crystal	space group	method	p-type doping limit above the VBM [eV]	n-type Fermi-level limit below the conduction band edge [eV]
berndtite (SnS2)	P-3m1	r2SCAN+rVV10 with HSE06 band edges	0.78	-0.83
half-Heusler ScAuSn	F-43m	r2SCAN with HSE06 band edges	-1.09	-0.61